Computed values

| formula | symmetry | case | method | result | lab value |
|---|---|---|---|---|---|
| ErCuAl | P-62m | - | r2SCAN | reflectivity for light of wavelength 450 nm 54 %; reflectivity for light of wavelength 550 nm 54 %; reflectivity for light of wavelength 633 nm 54 %; reflectivity for light of wavelength 650 nm 55 % | - |
| CuN₃ | I4₁/a | - | vdW-DF3-opt2 | enthalpy of formation 0.51 eV per atom | formation enthalpy = 280 kJ/mol |
| LaAlTeSe | Pm | 1 + 1 superlattice | PBEsol | average volume per atom 26.5 Å³/atom | - |
| CsVO₃(0 1 0) | Pbcm | 18.2-Å-thick slab | PBEsol | surface electron affinity χ 3.12 eV | - |